First-principles data

Compound & Symmetry & Functional & Volume of the conventional unit cell [Å³] & Number of atoms in the cell \\
\hline
La3Zn2CdGa9 & F222 & BEEF-vdW & 1272 & 60 \\